cubic HgZn3S4 in P-43m; r²SCAN; unit cell volume 168.2 Å³; number of formula units Z 1
triclinic C15H18N2O2 in P1; r²SCAN+rVV10; unit cell volume 640.8 Å³; number of atoms in the cell 74; volume per atom 8.660 Å³
tetragonal Ti2Fe2RhPtGa2 in P-4m2; r²SCAN; unit cell volume (8 atoms) 109.0 Å³
orthorhombic sodium orthoplumbate in Cmcm; r²SCAN; unit cell volume (36 atoms) 560.2 Å³
tetragonal MnFePt2 in I-4m2; HSE06; unit cell volume (8 atoms) 118.7 Å³; volume per atom 14.84 Å³
tetragonal SrTiN2 in P4/nmm; LDA; unit cell volume (8 atoms) 111.4 Å³; volume per atom 13.92 Å³
hexagonal V2InC in P6_3/mmc; HSE06; unit cell volume (Z = 2) 104.0 Å³; volume per atom 13.00 Å³
monoclinic K2VCl4F2 in C2/m; r²SCAN+rVV10; unit cell volume (Z = 2) 399.1 Å³
monoclinic ordered Ag2HfS2Te0.5Se0.5 in Cm; PET-OMAD-S (machine-learned potential); unit cell volume (24 atoms) 558.1 Å³
tetragonal BaMnCoAs2 in I-4m2; LDA (remark: doubtful); unit cell volume (10 atoms) 187.1 Å³; volume per atom 18.71 Å³
orthorhombic W2CoPtP2 in Pmn2_1; PET-MAD-S 1.6 (machine-learned potential); unit cell volume (12 atoms) 159.1 Å³
ZnCdGaNO2 in P21; r²SCAN; unit cell volume (Z = 2) 156.5 Å³